At the r2SCAN+rVV10 level, the manganese molybdenum oxide Mn3MoO6 (R-3) shows a net magnetic moment of 15.0 μB/formula unit.
At the rev-vdW-DF2 level, the tantalum sulfide Ta5S2 (I4/mmm) shows a net magnetic moment of 0.00 μB/formula unit.